First-principles data

* InGaSeS2 (space group Cmc21): r2SCAN+rVV10 net moment per formula unit 0.00 μB
* SrSnS2 (space group P21/m): HSE06+D3 net moment per formula unit 0.00 μB
* Li6O2(O2) (space group P21/c): r2SCAN net moment per formula unit 0.00 μB
* CuZn2AlSe4 (space group I-42m): r2SCAN net moment per formula unit 0.00 μB
* Ca3In2As4 (space group Pnnm): r2SCAN+rVV10 net moment per formula unit 0.00 μB
* AgTaS2 (space group P63mc): r2SCAN+rVV10 net moment per formula unit 0.00 μB
* Be5Ge2Si3N10 (space group I-4): r2SCAN net moment per formula unit 0.00 μB
* Zr2AuSb3 (space group P-4m2): r2SCAN+rVV10 net moment per formula unit 0.00 μB
* zirconium pyroarsenate (space group P-1): r2SCAN net moment per formula unit 0.00 μB
* ScMn2AlC (space group P4/mmm): r2SCAN (remark: another spin order may be lower) net moment per formula unit 7.41 μB
* TiVO3 (space group R3c): HSE06 (remark: not the ground state) net moment per formula unit 3.0 μB
* ScHfGaGe3 (space group Amm2): r2SCAN net moment per formula unit 0.00 μB
* Pd2Pt (space group Immm): optB86b-vdW net moment per formula unit 0.00 μB
* TiB2 (space group I41/amd): r2SCAN net moment per formula unit 0.00 μB
* In2SiO5 (space group C2/c): r2SCAN+rVV10 net moment per formula unit 0.00 μB
* KBa7Sc4Nb4O24 (space group P-43m): PBEsol net moment per formula unit 0.00 μB